Simulation summary

## Fe₃Co₃Si₂ [Pn-3m]
DFT (r2SCAN) results
net moment: 11.00 μB/formula unit

## mercury selenogallate [C2/m]
HSE06+D3 results
total magnetic moment per formula unit: 0.00 μB

## AlTaO₃ [C2/m]
DFT (r2SCAN) results
net moment: 0.00 μB per formula unit

## Li₁₁Ge₂Si₂ [C2/m]
DFT (r2SCAN) results
net moment: 0.00 μB/formula unit